At the HSE06 + spin-orbit coupling level, Nb2PdS6 (C2/m) shows an intrinsic electrical conductivity divided by the relaxation time at 300 K of 4.1 ×10¹⁸ per Ω m s, an intrinsic electrical conductivity divided by the relaxation time at 600 K of 11 ×10¹⁸ per Ω m s and an intrinsic electrical conductivity divided by the relaxation time at 900 K of 18 ×10¹⁸ per Ω m s.
At the HSE06 + spin-orbit coupling level, Ge2AsS2 (#12) shows an intrinsic electrical conductivity divided by the relaxation time at 300 K of 140 ×10¹⁸ per Ω m s, an intrinsic electrical conductivity divided by the relaxation time at 600 K of 130 ×10¹⁸ per Ω m s and an intrinsic electrical conductivity divided by the relaxation time at 900 K of 130 ×10¹⁸ per Ω m s.
At the r2SCAN + spin-orbit coupling level, Ag2HgSiTeS3 (#8) (remark: The undoped crystal's own electrons and holes change the coefficient by 10 μV/K or more up to 10¹⁸ per cm³ at 600 K and up to 10¹⁹ at 900 K, and the second set's often at heavier doping and lower temperature too. Those values, of which some even have their sign reversed, hang on the gap, and on giving electrons and holes the same relaxation time. r2SCAN usually makes a gap too narrow. HSE06 gives these bands a gap of 1.09 eV) shows an intrinsic conductivity per relaxation time σ/τ at 300 K along the least conductive axis of 3.1e-05 ×10¹⁸ per Ω m s, an intrinsic conductivity per relaxation time σ/τ at 600 K along the least conductive axis of 0.018 ×10¹⁸ per Ω m s and an intrinsic conductivity per relaxation time σ/τ at 900 K along the least conductive axis of 0.18 ×10¹⁸ per Ω m s.
At the r2SCAN + spin-orbit coupling level, Zn5Te4S (#44) shows a ratio of a-axis electrical conductivity to relaxation time at 900 K without doping of 0.0011 ×10¹⁸ per Ω m s, a b-axis electrical conductivity per relaxation time σ/τ of the undoped material at 900 K of 0.00052 ×10¹⁸ per Ω m s and an intrinsic electrical conductivity in the c direction divided by the relaxation time at 900 K of 0.00073 ×10¹⁸ per Ω m s.
At the HSE06 + spin-orbit coupling level, HfPdSi (#62) shows an intrinsic electrical conductivity in the c direction divided by the relaxation time at 300 K of 14 ×10¹⁸ per Ω m s, an intrinsic electrical conductivity in the c direction divided by the relaxation time at 600 K of 19 ×10¹⁸ per Ω m s and an intrinsic electrical conductivity in the c direction divided by the relaxation time at 900 K of 26 ×10¹⁸ per Ω m s.
At the r2SCAN + spin-orbit coupling level, Nb2PdS5 (#12) (remark: The undoped crystal's own electrons and holes change the coefficient by 10 μV/K or more up to 10²¹ per cm³ at 300 K, up to 10²¹ at 600 K and up to 10²¹ at 900 K, and the second set's often at heavier doping and lower temperature too. Those values, of which some even have their sign reversed, hang on the overlap, and on giving electrons and holes the same relaxation time. r2SCAN can close a real gap. HSE06 gives these bands no gap) shows an intrinsic conductivity per relaxation time σ/τ at 300 K along the least conductive axis of 4.1 ×10¹⁸ per Ω m s, an intrinsic conductivity per relaxation time σ/τ at 600 K along the least conductive axis of 5.1 ×10¹⁸ per Ω m s and an intrinsic conductivity per relaxation time σ/τ at 900 K along the least conductive axis of 5.5 ×10¹⁸ per Ω m s.
At the HSE06 + spin-orbit coupling level, SbS2 (#12) shows an intrinsic conductivity normalised by the scattering time τ along the axis of highest σ at 900 K of 0.0064 ×10¹⁸ per Ω m s, an electrical conductivity divided by relaxation time (undoped, second-best conducting axis, 900 K) of 0.0028 ×10¹⁸ per Ω m s and an intrinsic conductivity per relaxation time σ/τ at 900 K along the least conductive axis of 0.0023 ×10¹⁸ per Ω m s.
At the r2SCAN + spin-orbit coupling level, Sc3IrC4 (#12) (remark: The undoped crystal's own electrons and holes change the coefficient by 10 μV/K or more up to 10²¹ per cm³ at 300 K, up to 10²¹ at 600 K and up to 10²¹ at 900 K, and the second set's often at heavier doping and lower temperature too. Those values hang on the overlap, and on giving electrons and holes the same relaxation time. r2SCAN can close a real gap) shows an intrinsic conductivity per relaxation time σ/τ at 300 K along the least conductive axis of 23 ×10¹⁸ per Ω m s, an intrinsic conductivity per relaxation time σ/τ at 600 K along the least conductive axis of 29 ×10¹⁸ per Ω m s and an intrinsic conductivity per relaxation time σ/τ at 900 K along the least conductive axis of 33 ×10¹⁸ per Ω m s.
At the r2SCAN + spin-orbit coupling level, Mo3Se4S2 (#156) (remark: The undoped crystal's own electrons and holes change the coefficient by 10 μV/K or more up to 10¹⁸ per cm³ at 600 K and up to 10¹⁹ at 900 K, and the second set's often at heavier doping and lower temperature too. Those values, of which some even have their sign reversed, hang on the gap, and on giving electrons and holes the same relaxation time. r2SCAN usually makes a gap too narrow. HSE06 gives these bands a gap of 0.83 eV) shows a ratio of a-axis electrical conductivity to relaxation time at 300 K without doping of 0.00011 ×10¹⁸ per Ω m s, a ratio of a-axis electrical conductivity to relaxation time at 600 K without doping of 0.048 ×10¹⁸ per Ω m s, a ratio of a-axis electrical conductivity to relaxation time at 900 K without doping of 0.46 ×10¹⁸ per Ω m s, an intrinsic electrical conductivity in the c direction divided by the relaxation time at 300 K of 1.3e-05 ×10¹⁸ per Ω m s, an intrinsic electrical conductivity in the c direction divided by the relaxation time at 600 K of 0.0028 ×10¹⁸ per Ω m s and an intrinsic electrical conductivity in the c direction divided by the relaxation time at 900 K of 0.022 ×10¹⁸ per Ω m s.
At the HSE06 + spin-orbit coupling level, MgHg2Se2S (#36) shows an intrinsic electrical conductivity divided by the relaxation time at 900 K of 0.0029 ×10¹⁸ per Ω m s.
According to HSE06 + spin-orbit coupling, Sn2TeSe6 (#12) has an intrinsic electrical conductivity divided by the relaxation time at 300 K of 3.2e-05 ×10¹⁸ per Ω m s, an intrinsic electrical conductivity divided by the relaxation time at 600 K of 0.028 ×10¹⁸ per Ω m s and an intrinsic electrical conductivity divided by the relaxation time at 900 K of 0.35 ×10¹⁸ per Ω m s.
According to HSE06 + spin-orbit coupling, Na2OsO4 (P-62m) (remark: The electrons are so heavy that they may hop rather than move in bands, which the calculation assumes) has an intrinsic electrical conductivity in the c direction divided by the relaxation time at 900 K of 0.0013 ×10¹⁸ per Ω m s.